Formula; Space group; Method; Result
Tl6MnI8; P-31m; r2SCAN+U+rVV10; "average partial charge on thallium by Bader partitioning 0.60 e; average partial charge on manganese by Bader partitioning 1.22 e; average partial charge on iodine by Bader partitioning -0.60 e"
orthorhombic Zr-Au compound ZrAu3; Pmmn, orthorhombic; DFT-r2SCAN; "average partial charge on zirconium by Bader partitioning 1.89 e; average partial charge on gold by Bader partitioning -0.63 e"
orthorhombic CsNbWO6 (cesium niobium tungsten oxide); Imma, orthorhombic; DFT-r2SCAN; "average partial charge on cesium by Bader partitioning 0.92 e; average partial charge on niobium by Bader partitioning 2.92 e; average partial charge on tungsten by Bader partitioning 3.20 e; average partial charge on oxygen by Bader partitioning -1.17 e"
rhombohedral FrRb2Au3P2 (francium rubidium gold phosphide); R-3m, rhombohedral; r2SCAN+rVV10; "average partial charge on francium by Bader partitioning 0.76 e; average partial charge on rubidium by Bader partitioning 0.77 e; average partial charge on gold by Bader partitioning -0.37 e; average partial charge on phosphorus by Bader partitioning -0.60 e"
Sc6Ni5; Immm; DFT-r2SCAN; "average partial charge on scandium by Bader partitioning 1.42 e; average partial charge on nickel by Bader partitioning -1.71 e"
tetragonal Sr-Au-Bi compound Sr8AuBi5; I-4, tetragonal; r2SCAN+rVV10; "average partial charge on strontium by Bader partitioning 1.36 e; average partial charge on gold by Bader partitioning -1.14 e; average partial charge on bismuth by Bader partitioning -1.95 e"
tetragonal K2CrBr4 (potassium chromium bromide); P4/mmm, tetragonal; r2SCAN+U+rVV10; "average partial charge on potassium by Bader partitioning 0.85 e; average partial charge on chromium by Bader partitioning 1.18 e; average partial charge on bromine by Bader partitioning -0.72 e"
rhombohedral LiZnF3 (lithium zinc fluoride); R3c, rhombohedral; DFT-r2SCAN; "average partial charge on lithium by Bader partitioning 0.92 e; average partial charge on zinc by Bader partitioning 1.51 e; average partial charge on fluorine by Bader partitioning -0.81 e"
orthorhombic Mg-Pt compound Mg4Pt; Pbam, orthorhombic; DFT-r2SCAN; "average partial charge on magnesium by Bader partitioning 1.21 e; average partial charge on platinum by Bader partitioning -4.84 e"
monoclinic La-Y-Ru-Sn compound LaYRu2Sn2; Cm, monoclinic; DFT-r2SCAN; "average partial charge on lanthanum by Bader partitioning 1.29 e; average partial charge on yttrium by Bader partitioning 1.62 e; average partial charge on ruthenium by Bader partitioning -1.12 e; average partial charge on tin by Bader partitioning -0.33 e"
hexagonal Ti6Sn2Sb (titanium tin antimonide); P-62m, hexagonal; DFT-r2SCAN; "average partial charge on titanium by Bader partitioning 0.97 e; average partial charge on tin by Bader partitioning -1.84 e; average partial charge on antimony by Bader partitioning -2.13 e"
orthorhombic Sc-Hf-In compound Sc3Hf2In3; Immm, orthorhombic; DFT-r2SCAN; "average partial charge on scandium by Bader partitioning 1.34 e; average partial charge on hafnium by Bader partitioning 0.06 e; average partial charge on indium by Bader partitioning -1.38 e"
orthorhombic NH4RbSO4; Pnma, orthorhombic; DFT-r2SCAN; "average partial charge on rubidium by Bader partitioning 0.90 e; average partial charge on nitrogen by Bader partitioning -1.18 e; average partial charge on hydrogen by Bader partitioning 0.51 e; average partial charge on sulfur by Bader partitioning 4.04 e; average partial charge on oxygen by Bader partitioning -1.45 e"
hexagonal Na-La-Ce-Sn compound Na2LaCeSn2; P-6m2, hexagonal; DFT-r2SCAN; "average partial charge on sodium by Bader partitioning 0.75 e; average partial charge on lanthanum by Bader partitioning 1.30 e; average partial charge on cerium by Bader partitioning 1.27 e; average partial charge on tin by Bader partitioning -2.04 e"
orthorhombic Ti-Rh-Ga compound Ti5RhGa6; Immm, orthorhombic; DFT-r2SCAN; "average partial charge on titanium by Bader partitioning 1.01 e; average partial charge on rhodium by Bader partitioning -0.96 e; average partial charge on gallium by Bader partitioning -0.69 e"
HfRhSi2; Cmcm; DFT-r2SCAN; "average partial charge on hafnium by Bader partitioning 1.65 e; average partial charge on rhodium by Bader partitioning -1.65 e; average partial charge on silicon by Bader partitioning 0.00 e"